DFT results

Y3AgAuIn intermetallic [I4/mmm, no. 139]; SevenNet-0 (machine-learned potential); modulus of rigidity (Hill average): 11.70 GPa; isotropic Young's modulus in the Voigt–Reuss–Hill (VRH) scheme: 33.16 GPa; maximum zone-centre phonon frequency ω_max of the modelled cell: 144.4 cm-1; E_mix (ref. Y3Ag2In and Y3Au2In, both P4/mmm): 1.846 meV atom⁻¹; Poisson's ratio (Hill): 0.417; isotropic aggregate VP: 3.285 km/s